DFT results

We ran revPBE+D3 on C16 Zr2Ni and found that its unit cell volume (12 atoms) is 209.3 Å³.
When Ta3Ag2 in Fmmm is calculated with SOGGA, the unit cell volume (Z = 4) is 340.5 Å³.